formula; symmetry; theory; result
Y2O4; P-3m1; DFT-r2SCAN; conventional cell volume (Z = 1) 81.72 Å³
monoclinic barium bismuth oxide; C2/m; DFT-r2SCAN; "conventional cell volume (20 atoms) 332.3 Å³; volume per atom 16.62 Å³"